Calculated properties

* La2NiIr3 (R-3m): r2SCAN meta-GGA C11 261 GPa, C12 130 GPa, C13 118 GPa, C33 250 GPa, C44 43.7 GPa, C14 9.6 GPa
* Sr3La2N4 (C2/m): r2SCAN meta-GGA C46 9.2 GPa
* La4Rh7P6 (Im-3m): r2SCAN meta-GGA C11 143 GPa, C12 120 GPa, C44 72.6 GPa
* C26H22N4O2 (P-1): r2SCAN+rVV10 C44 3.5 GPa, C55 11.4 GPa, C66 8.5 GPa, C14 -3.2 GPa, C15 8.7 GPa, C16 -9.4 GPa
* Hf2MoSi2 (P4/mbm): r2SCAN meta-GGA C11 324 GPa, C12 140 GPa, C13 112 GPa, C33 278 GPa, C44 148 GPa, C66 122 GPa
* Y3P2Se (P-3m1): r2SCAN meta-GGA C11 165 GPa, C12 43.0 GPa, C13 54.7 GPa, C33 146 GPa, C44 71.9 GPa, C14 18.8 GPa
* Mg8RhBi2 (C2/m): r2SCAN meta-GGA C11 50.9 GPa, C12 33.8 GPa, C13 37.1 GPa, C22 61.5 GPa, C23 32.5 GPa, C33 69.6 GPa
* ZnAu2F8 (P21/c): r2SCAN meta-GGA C11 64.8 GPa, C12 14.6 GPa, C13 21.3 GPa, C22 32.8 GPa, C23 13.9 GPa, C33 45.1 GPa
* HoOsB2 (Pnma): r2SCAN meta-GGA C44 177 GPa, C55 155 GPa, C66 108 GPa
* CaMg4Ge2 (P42/mnm): r2SCAN meta-GGA C11 94.6 GPa, C12 24.6 GPa, C13 26.7 GPa, C33 110 GPa, C44 34.5 GPa, C66 26.0 GPa
* Sr2SiSe4 (P21/m): r2SCAN+rVV10 C11 66.2 GPa, C12 20.1 GPa, C13 27.3 GPa, C22 60.7 GPa, C23 18.0 GPa, C33 68.7 GPa
* V6ZnGa2 (P-1): r2SCAN meta-GGA C24 9.8 GPa, C25 19.8 GPa, C26 -8.5 GPa, C34 -5.1 GPa, C35 -20.5 GPa, C36 16.4 GPa